{"compound": "monoclinic FeAcLaN3", "space_group": "P2_1/m", "method": "HSE06", "theoretical band gap [eV]": 1.5}
{"compound": "Ba2La2O5", "space_group": "Pnma", "method": "HSE06", "theoretical band gap [eV]": 3.9}
{"compound": "trigonal WMoNaCs3O8", "space_group": "P3m1", "system": "-0.5% (0001) biaxial strain", "method": "RS-DDH", "theoretical band gap [eV]": 7.9}
{"compound": "monoclinic As2Cl", "space_group": "C2/m", "method": "HSE06", "theoretical band gap [eV]": 1.0}